When the complex formed by a substitutional Sn impurity at the Hf site and a substitutional Ba impurity at the Hf site in monoclinic HfO2 is calculated with PBE0, the Eb (positive means attraction) for Ba(Hf)′ + Sn(Hf)^{×} -> (Ba(Hf)–Sn(Hf))′ is 0.56 eV and the Eb (positive means attraction) for Ba(Hf)′′ + Sn(Hf)^{×} -> (Ba(Hf)–Sn(Hf))′′ is 0.35 eV.
We ran HSE on the complex formed by a substitutional O impurity at the N site and a substitutional Hf impurity at the Si site in beta-Si3N4 [P6_3/m] (remark: the host may rearrange around O_N(0)) and found that its Eb (positive means attraction) for neutral defects is 0.84 eV.
When the complex formed by a substitutional Mo impurity at the In site and a substitutional C impurity at the O site in c-In2O3 is calculated with HSE (remark: C_O–Mo_In(+6) has rearranged away from the named sites; C_O–Mo_In(+6) may not be converged; the host may rearrange around C_O–Mo_In(+6); the host may rearrange around C_O(+4); a level of C_O–Mo_In may be missing), the Eb (positive means attraction) for C(O)^{••••} + Mo(In)^{••} -> (C(O)–Mo(In))^{••••••} is -2.59 eV.
When the complex formed by a substitutional Ge impurity at the Ga site and a substitutional Be impurity at the Ga site in β-Ga2O3 [C2/m] is calculated with HSE, the Eb (positive means attraction) for Fermi level at the host's own trapped hole's level is -0.23 eV, the Eb (positive means attraction) for EF = Ev + Eg/2 is 0.44 eV, the Eb (positive means attraction) for n-type limit, EF = Ec is 0.44 eV and the Eb (positive means attraction) for neutral defects is 3.43 eV.
When W on Hf's site next to interstitial H in HfZrO4 [Pc] (an ordered alloy) is calculated with HSE, the Eb (positive means attraction) for Fermi level at the host's own trapped hole's level is -0.23 eV, the Eb (positive means attraction) for EF = Ev + Eg/2 is -0.23 eV and the Eb (positive means attraction) for neutral defects is 1.60 eV.
When the complex formed by a H interstitial and a substitutional Be impurity at the B site in hexagonal BN is calculated with PBE0, the Eb (positive means attraction) for Be(B)′ + H(i)^{•} -> (Be(B)–H(i))^{×} is 1.86 eV and the Eb (positive means attraction) for Be(B)′ + H(i)′ -> (Be(B)–H(i))′′ is -0.51 eV.
We ran HSE on the complex formed by a substitutional Ca impurity at the Ga site and a substitutional C impurity at the N site in wurtzite GaN and found that its Eb (positive means attraction) for EF = Ev + Eg/2 is -0.22 eV, its Eb (positive means attraction) for n-type limit, EF = Ec is -1.33 eV and its Eb (positive means attraction) for neutral defects is 0.67 eV.
We ran PBE0 on the complex formed by a H interstitial and a Si monovacancy in sinoite (Si2N2O) (remark: v_Si(-3) may not be converged; v_Si can rearrange into a lower defect) and found that its Eb (positive means attraction) for V(Si)′′′ + H(i)^{•} -> (V(Si)–H(i))′′ is 4.24 eV.
When the complex formed by an O monovacancy and a substitutional Y impurity at the Al site in α-Al2O3 [R-3c] is calculated with r²SCAN (remark: a lower state of Y_Al–v_O(+3) may be missing), the Eb (positive means attraction) for Y(Al)^{•} + V(O)^{••} -> (Y(Al)–V(O))^{•••} is 0.70 eV.
We ran HSE on the complex formed by an O monovacancy and a substitutional Ge impurity at the Y site in cubic Y2O3 [Ia-3] and found that its Eb (positive means attraction) for Ge(Y)^{•} + V(O)^{••} -> (Ge(Y)–V(O))^{•••} is 0.62 eV, its Eb (positive means attraction) for Ge(Y)^{•} + V(O)^{×} -> (Ge(Y)–V(O))^{•} is 2.41 eV and its Eb (positive means attraction) for Ge(Y)′ + V(O)^{×} -> (Ge(Y)–V(O))′ is 1.09 eV.
We ran PBE0 on the complex formed by a substitutional Sn impurity at the Ga site and a substitutional N impurity at the O site in monoclinic InGaZnO4 [P2/m] (ordered alloy phase) (remark: the host may rearrange around N_O–Sn_Ga(+3); the host may rearrange around N_O(+2)) and found that its Eb (positive means attraction) for N(O)^{••} + Sn(Ga)^{•} -> (N(O)–Sn(Ga))^{•••} is -0.76 eV.
We ran HSE on the complex formed by a H interstitial and a substitutional As dopant in diamond-cubic Ge [Fd-3m] and found that its Eb (positive means attraction) for p-type limit, EF = Ev is 0.01 eV, its Eb (positive means attraction) for EF = Ev + Eg/2 is 0.76 eV, its Eb (positive means attraction) for n-type limit, EF = Ec is 0.90 eV and its Eb (positive means attraction) for neutral defects is 1.42 eV.
When the complex formed by a H interstitial and a substitutional Ga impurity at the Sn site in rutile SnO2 [P4_2/mnm] is calculated with HSE, the Eb (positive means attraction) for p-type limit, EF = Ev is 0.02 eV, the Eb (positive means attraction) for EF = Ev + Eg/2 is 0.80 eV, the Eb (positive means attraction) for n-type limit, EF = Ec is 0.80 eV and the Eb (positive means attraction) for neutral defects is 2.95 eV.
When the complex formed by a substitutional Nb impurity at the Zr site and a substitutional Cl impurity at the O site in m-ZrO2 is calculated with HSE, the Eb (positive means attraction) for Cl(O)^{•} + Nb(Zr)^{•} -> (Cl(O)–Nb(Zr))^{••} is -0.16 eV, the Eb (positive means attraction) for Cl(O)^{•} + Nb(Zr)^{×} -> (Cl(O)–Nb(Zr))^{•} is 0.23 eV, the Eb (positive means attraction) for Cl(O)^{•} + Nb(Zr)′ -> (Cl(O)–Nb(Zr))^{×} is 0.73 eV, the Eb (positive means attraction) for Cl(O)^{×} + Nb(Zr)′ -> (Cl(O)–Nb(Zr))′ is 0.58 eV and the Eb (positive means attraction) for Cl(O)′ + Nb(Zr)′ -> (Cl(O)–Nb(Zr))′′ is 0.61 eV.
When the complex formed by a H interstitial and antisite C on the Si sublattice in 4H-SiC is calculated with r²SCAN, the Eb (positive means attraction) for C(Si)^{×} + H(i)^{•} -> (C(Si)–H(i))^{•} is 1.60 eV, the Eb (positive means attraction) for C(Si)^{×} + H(i)^{×} -> (C(Si)–H(i))^{×} is 2.37 eV and the Eb (positive means attraction) for C(Si)^{×} + H(i)′ -> (C(Si)–H(i))′ is 0.95 eV.
When Si on As's site next to interstitial H in zinc-blende GaAs [F-43m] is calculated with HSE, the Eb (positive means attraction) for Si(As)′ + H(i)^{•} -> (Si(As)–H(i))^{×} is 0.91 eV.
We ran PBE0 on the complex formed by a substitutional Mg impurity at the Si site and a substitutional C impurity at the Si site in alpha-quartz SiO2 [P3_221] (remark: C_Si–Mg_Si can rearrange into a lower defect; the host may rearrange around Mg_Si(0)) and found that its Eb (positive means attraction) for C(Si)^{×} + Mg(Si)^{×} -> (C(Si)–Mg(Si))^{×} is 1.53 eV.
When the complex formed by a substitutional N impurity at the O site and a substitutional La impurity at the Zr site in zircon-type ZrSiO4 is calculated with PBE0 (remark: La_Zr–N_O(+3) may not be converged; the host may rearrange around La_Zr–N_O(+3); the host may rearrange around N_O(+4)), the Eb (positive means attraction) for La(Zr)′ + N(O)^{••••} -> (La(Zr)–N(O))^{•••} is 1.25 eV.
We ran r²SCAN on the complex formed by antisite Si on the Hf sublattice and a substitutional La impurity at the Hf site in tetragonal HfSiO4 [I4_1/amd] and found that its Eb (positive means attraction) for La(Hf)′ + Si(Hf)^{•} -> (La(Hf)–Si(Hf))^{×} is 0.68 eV, its Eb (positive means attraction) for La(Hf)′ + Si(Hf)^{×} -> (La(Hf)–Si(Hf))′ is 0.37 eV, its Eb (positive means attraction) for La(Hf)′ + Si(Hf)′ -> (La(Hf)–Si(Hf))′′ is 0.12 eV and its Eb (positive means attraction) for La(Hf)′ + Si(Hf)′′ -> (La(Hf)–Si(Hf))′′′ is -0.28 eV.
When the complex formed by a substitutional Au dopant and a substitutional Al dopant in diamond cubic Si [Fd-3m] is calculated with HSE, the Eb (positive means attraction) for p-type limit, EF = Ev is 1.32 eV, the Eb (positive means attraction) for EF = Ev + Eg/2 is 0.78 eV, the Eb (positive means attraction) for n-type limit, EF = Ec is 0.46 eV and the Eb (positive means attraction) for neutral defects is 1.35 eV.
We ran HSE on the complex formed by a Ca monovacancy and a substitutional Na impurity at the Ca site in cubic CaF2 [Fm-3m] (remark: the host may rearrange around Na_Ca–v_Ca(0); the host may rearrange around v_Ca(0)) and found that its Eb (positive means attraction) for Na(Ca)^{×} + V(Ca)^{×} -> (Na(Ca)–V(Ca))^{×} is 0.99 eV.
We ran r²SCAN on the complex formed by a substitutional Ge impurity at the Al site and a substitutional B impurity at the Al site in wurtzite AlN [P6_3mc] and found that its Eb (positive means attraction) for B(Al)^{×} + Ge(Al)^{•} -> (B(Al)–Ge(Al))^{•} is 0.09 eV and its Eb (positive means attraction) for B(Al)^{×} + Ge(Al)′ -> (B(Al)–Ge(Al))′ is 0.67 eV.
We ran HSE on Be on In's site next to Be on In's site in zinc-blende InP [F-43m] (remark: the host may rearrange around Be_In–Be_In(0)) and found that its Eb (positive means attraction) for Be(In)′ + Be(In)′ + 2 h⁺ -> (Be(In)–Be(In))^{×} is 0.43 eV.
We ran r²SCAN on the complex formed by a substitutional Re impurity at the W site and a substitutional N impurity at the S site in tungstenite (WS2) [P6_3/mmc] (remark: the donor level of Re_W is probably too deep) and found that its Eb (positive means attraction) for N(S)′ + Re(W)^{•} -> (N(S)–Re(W))^{×} is 0.47 eV.
When the complex formed by an O monovacancy and a substitutional Sc impurity at the Ce site in ceria (CeO2) is calculated with HSE (remark: a lower state of Sc_Ce–v_O(0) may be missing; a lower state of v_O(+1) may be missing), the Eb (positive means attraction) for Sc(Ce)′ + V(O)^{•} -> (Sc(Ce)–V(O))^{×} is 0.73 eV.
We ran HSE on the complex formed by an O monovacancy and a substitutional P impurity at the Ge site in alpha-quartz GeO2 (remark: the host may rearrange around P_Ge(-1)) and found that its Eb (positive means attraction) for n-type limit, EF = Ec is 0.02 eV.
When the complex formed by a substitutional P impurity at the S site and a substitutional F impurity at the S site in molybdenite (MoS2) [P6_3/mmc] is calculated with HSE, the Eb (positive means attraction) for F(S)^{•} + P(S)′ -> (F(S)–P(S))^{×} is 0.48 eV and the Eb (positive means attraction) for F(S)^{×} + P(S)′ -> (F(S)–P(S))′ is 0.03 eV.
We ran PBE0 on the complex formed by a substitutional Sr impurity at the La site and a substitutional N impurity at the O site in A-La2O3 (remark: N_O–Sr_La(+6) may not be converged; the host may rearrange around N_O(+7); N_O(+7) may not be converged) and found that its Eb (positive means attraction) for N(O)^{•••••••} + Sr(La)′ -> (N(O)–Sr(La))^{••••••} is 1.07 eV.
We ran HSE on the complex formed by a H interstitial and a substitutional Cl impurity at the Te site in zinc-blende CdTe and found that its Eb (positive means attraction) for Cl(Te)^{•} + H(i)^{•} -> (Cl(Te)–H(i))^{••} is -0.30 eV and its Eb (positive means attraction) for Cl(Te)^{•} + H(i)′ -> (Cl(Te)–H(i))^{×} is 1.16 eV.